First-principles data

La6CN2 (C2/m) was studied in r²SCAN+rVV10, where its electronic DOS at the Fermi energy equals 0.53 per eV per atom.

A (130) slab of Cu3Se2S (Cmcm) was studied in r2SCAN, where its surface energy equals 0.43 J/m^2.

Within r²SCAN + SOC, NaCr5Se8 (C2/m) is found to have a magnetization due to electron spin of 0.58 T.

Within HSE06, PuIn2KBr6 (R3) is found to have a calculated smallest valence-to-conduction band separation at the same k-point of 2.91 eV.

VMg2SrF8 (Cmmm) was studied in r²SCAN+U, where its average volume of strontium atoms by Bader partitioning equals 16.1 Å^3, its average volume of magnesium atoms by Bader partitioning equals 4.7 Å^3, its average volume of vanadium atoms by Bader partitioning equals 10.5 Å^3 and its average volume of fluorine atoms by Bader partitioning equals 15.3 Å^3.

Zr2GeO6 (P42/nmc) was studied in r2SCAN, where its enthalpy of formation equals -2.98 eV atom⁻¹.

Sn3AgZr5 (P63/mcm) was studied in r2SCAN, where its average imaginary part of the interband relative permittivity (800–2500 nm) equals 29.

Within r²SCAN with HSE06 band edges, substitutional Ti on the Nb site (TiNb) in m-lanthanum niobate is found to have a zero-phonon line for electron capture in charge state 0 of 4.35 eV, a relaxation energy E_rel (electron capture, initial charge 0) of 1.17 eV, a mean energy of the phonons coupled to electron capture by a center of charge 0 of 48 meV, a lower bound on the electron–phonon coupling strength (Huang–Rhys S) for electron capture at defect charge 0 of 24.4 and a vertical emission energy for radiative electron capture by the 0 state of 3.18 eV.

Within SevenNet-0 (machine-learned potential), Pt2Zr2GeSi (R3m) is found to have a lowest zone-center optical phonon frequency (negative if imaginary) of 45.72 1/cm.

YPaS4 (C2/m) (at 300 K) was studied in r²SCAN+rVV10, where its phonon frequency at which cumulative κ_lat reaches 50% of the total equals 43 1/cm and its phonon frequency at which cumulative κ_lat reaches 90% of the total equals 121 1/cm.

Y3Ag2Ga (P-3m1) was studied in r2SCAN, where its closest Y–Ag contact distance equals 3.12 Å and its closest Y–Ga contact distance equals 3.12 Å.

Within r2SCAN, Ag4Y3Gd (P4/mmm) is found to have a closest Y–Ag contact distance of 3.13 Å and a closest Gd–Ag contact distance of 3.17 Å.

Within mBEEF, NiPt2Si6 (P-3m1) is found to have a near-Fermi-level density of states (DOS, window half-width ≈ 0.2 eV) of 0.271 states/eV per atom.

Within r²SCAN+rVV10, amorphous Ti69Nb20Si6La5 oxide (remark: a learned potential made the glass) is found to have a harmonic vibrational heat capacity per unit mass at 500 K of 0.717 kJ/(kg K) and a harmonic vibrational heat capacity per unit mass at 600 K of 0.745 kJ/(kg K).

Na5CoO5C (P2) was studied in r²SCAN+U, where its electron effective mass mn* (density of states) equals 2.4 m0, its conduction band effective density of states Nc at 300 K equals 9.5e+19 cm^-3, its energy difference from the first conduction band to the next with the same spin equals 0.21 eV, its hole mass equals 19 m0, its hole density-of-states effective mass equals 14 m0 and its NV (300 K) equals 1.2e+21 cm^-3.

Within r2SCAN, Fe6CN2 (C2/m) is found to have a C atomic magnetic moment μ(C) of -0.04 Bohr magnetons.